SrLaIn2 (Pmmm, orthorhombic); r2SCAN; maximum ρλ over the transport axes 43.0 ×10⁻¹⁶ Ω m²
CaMg5Bi4 (P-3m1, trigonal); HSE06 + SOC; intrinsic electrical conductivity in the a direction divided by the relaxation time at 300 K 2.2 ×10¹⁸ per Ω m s; intrinsic electrical conductivity in the a direction divided by the relaxation time at 600 K 5.7 ×10¹⁸ per Ω m s; intrinsic electrical conductivity in the a direction divided by the relaxation time at 900 K 10 ×10¹⁸ per Ω m s; intrinsic c-axis conductivity normalised by the relaxation time τ at 300 K 4.1 ×10¹⁸ per Ω m s; intrinsic c-axis conductivity normalised by the relaxation time τ at 600 K 6.4 ×10¹⁸ per Ω m s; intrinsic c-axis conductivity normalised by the relaxation time τ at 900 K 8.4 ×10¹⁸ per Ω m s
Y2MgAu4Al3 (P-4m2, tetragonal); r2SCAN; Drude plasma frequency 4.83 eV; rms Fermi velocity ⟨v_F²⟩^(1/2) 6.20 ×10⁵ m/s; resistivity–mean free path product (ρλ) 13.7 ×10⁻¹⁶ Ω m²; smallest intraband plasma frequency 3.91 eV; plasma frequency along the direction where it is highest 5.22 eV; electrical resistivity times electron mean free path (ρ·λ) for transport along the best axis 11.7 ×10⁻¹⁶ Ω m²
La6Co3Te (P21/m, monoclinic); r2SCAN; maximum ρλ over the transport axes 62.1 ×10⁻¹⁶ Ω m²
MgCo3FeO8 (C2/m); r2SCAN+U shifted to the HSE06 gap; energy at which direct absorption first reaches 10 per micrometre 2.87 eV; linear absorption coefficient (direct transitions, 589 nm) 0.00 per μm
MgAu5Zn (P4/mmm); r2SCAN; CIELAB lightness L* 91; CIE 1976 a* coordinate -3; CIELAB b* 18; CIE 1976 a,b chroma 18
zinc-blende ZnS, (111)-plane biaxial strain: -1%; HSE06+BSE; n_BSE(589 nm) 2.595 [measured: unstrained ZnS (sphalerite, F-43m): refractive index = 2.35 (at 589 nm)]
Ir4Sb4Se3S (R3, rhombohedral), at the lattice parameters of Ir4Bi4Se3S; optB88-vdW; calculated energy band gap 1.15 eV
Ti4CrPt3 (P4/mmm, tetragonal); PBEsol; formation energy -0.69 eV atom⁻¹
Nb4Ga2N (Pbam, orthorhombic); r2SCAN; CIELAB lightness L* 78; CIE 1976 a* coordinate 0.00; CIELAB b* 1; CIE 1976 a,b chroma 1
MgCo2Mn4O12 (C2, monoclinic); r2SCAN+U+rVV10; mean Mg Bader volume 5.2 Å³; mean Co Bader volume 7.2 Å³; mean Mn Bader volume 6.6 Å³; mean O Bader volume 12.4 Å³
Fm-3m LaMg3 (110) on top of P63mc AlN (11-20); r2SCAN+rVV10; minimum atom–atom distance between film and substrate 2.13 Å; interface dipole -0.229 eV
RbLi4Ag3F12 (Im-3, cubic); r2SCAN; Ag–F nearest-neighbor distance 2.05 Å; Li–F nearest-neighbor distance 2.05 Å; Rb–F nearest-neighbor distance 2.81 Å
Ho3Au3Sb4 (I-43d); r2SCAN; density 10.92 g/cc; ΔE vs. competing phases -46 meV per atom
Y5RuIn4 (P4/mmm, tetragonal); r2SCAN; Y–Ru nearest-neighbor distance 2.96 Å; Y–In nearest-neighbor distance 3.25 Å
BiP2O6F (P-1); r2SCAN+rVV10; formation energy -2.27 eV atom⁻¹